First-principles data

PET-MAD-S 1.6+D3(BJ) (machine-learned potential) gives K5H4I (space group #71) a volume of the unit cell (Z = 2) of 554.3 Å³ and a volume per atom of 27.71 Å³. r²SCAN predicts that NbNi12Sb3 (space group Pmm2) has a unit cell volume (16 atoms) of 198.4 Å³ and a volume per atom of 12.40 Å³. GGA-PBE predicts that Sc3Ga2AlN6 (space group P3m1) has a volume of the unit cell (12 atoms) of 156.1 Å³ and a volume per atom of 13.01 Å³. r2SCAN+U gives MnNiCl4 (space group #18) a conventional cell volume (Z = 2) of 250.8 Å³. GGA-PBE gives PtCs2O2 (space group #63) a cell volume V (Z = 4) of 520.2 Å³. r²SCAN predicts that Sc2O2Te (space group I4/mmm) has a conventional cell volume of 163.3 Å³, a number of atoms in the cell of 10 and a volume per atom of 16.33 Å³. r2SCAN+U gives VAlO4 (space group #12) a conventional cell volume of 254.6 Å³, a number of formula units Z of 4 and a volume per atom of 10.61 Å³. GGA-PBEsol predicts that Ir2SbAsTe2 (space group #6) has a cell volume V (6 atoms) of 129.6 Å³. rVV10 gives PtTaS2Se2 (space group #8) a unit-cell volume (12 atoms) of 257.2 Å³. r²SCAN gives BaSiN2 (space group #146) a unit-cell volume (hexagonal axes, 36 atoms) of 580.7 Å³ and a volume per atom of 16.13 Å³. r2SCAN+rVV10 gives ScPS4 (space group #2) a volume of the conventional unit cell of 263.5 Å³, a number of formula units Z of 2 and a volume per atom of 21.96 Å³. r2SCAN+rVV10 gives Np3Tl4LiTe8 (space group #166) a volume of the unit cell (hexagonal axes) of 1635 Å³ and a number of formula units Z of 3. LDA predicts that Pt3Ir (space group #65) has a volume of the conventional unit cell of 116.1 Å³ and a number of formula units Z of 2. PET-OMat-S (machine-learned potential) gives SnPd2La (space group #166) a volume of the conventional unit cell (hexagonal axes, Z = 3) of 273.5 Å³ and a volume per atom of 22.79 Å³. r²SCAN predicts that Ca(PF6)F (space group P-1) has a volume of the conventional unit cell (Z = 2) of 212.4 Å³. GGA-PBE predicts that CoTmAs (space group #194) has a unit cell volume (Z = 4) of 212.3 Å³. r²SCAN predicts that Ni2WTiSi2 (space group #11) has a volume of the unit cell (12 atoms) of 152.6 Å³ and a volume per atom of 12.71 Å³. PBE+D3(BJ) predicts that TiSSe (space group #160) has a cell volume V (hexagonal axes) of 175.3 Å³, a number of atoms in the cell of 9 and a volume per atom of 19.48 Å³. GGA-PBE predicts that Ti2SrBaO6 (space group #123) has a unit cell volume (10 atoms) of 126.7 Å³. SevenNet-l3i5 (machine-learned potential) gives Ti2KCsO12I2 (space group #5) a cell volume V (36 atoms) of 618.4 Å³. r²SCAN predicts that Ga3NPBi (space group #1) has a conventional cell volume of 118.6 Å³ and a number of atoms in the cell of 6. r²SCAN predicts that In7K5 (space group #123) has a unit cell volume of 523.6 Å³ and a number of atoms in the cell of 12. MACE-MPA-0 (machine-learned potential) gives VWN2 (space group #156) a unit cell volume (Z = 1) of 43.41 Å³. r²SCAN gives MgCaSr4 (space group #123) a conventional cell volume (6 atoms) of 287.2 Å³. r²SCAN gives CaGeN2 (space group #33) a unit cell volume of 217.1 Å³, a number of formula units Z of 4 and a volume per atom of 13.57 Å³. PBEsol+D3(BJ)-ATM predicts that AlGaBP3 (space group #44) has a volume of the unit cell of 201.2 Å³ and a number of atoms in the cell of 12. SevenNet-0 (machine-learned potential) predicts that TiCoLi2O4 (space group #10) has a volume of the unit cell (8 atoms) of 74.84 Å³. GGA-PBEsol gives Pb (space group Fm-3m) a cell volume V (4 atoms) of 119.6 Å³. r²SCAN predicts that Ag2LaBS4 (space group #121) has a unit cell volume of 311.2 Å³ and a number of formula units Z of 2. r²SCAN gives CaNaP (space group #189) a conventional cell volume (9 atoms) of 203.0 Å³. LAK predicts that W3Ge (space group #223) has a cell volume of 124.0 Å³, a number of atoms in the cell of 8 and a volume per atom of 15.49 Å³. HSE gives PdLa2O2S2 (space group #71) a volume of the conventional unit cell (Z = 2) of 270.6 Å³.